4H-SiC in P6_3mc, no. 186, complex of magnesium at the silicon position and a silicon-on-carbon antisite defect
functional: r2SCAN meta-GGA
relative energy of the most stable configuration found at 3.15 Å separation (q = -2, closest pair set to zero): -0.81 eV
relative energy of the most stable configuration found at 3.61 Å separation (q = -2, closest pair set to zero): -0.52 eV
relative energy of the most stable configuration found at 4.4 Å separation (q = -2, closest pair set to zero): -0.37 eV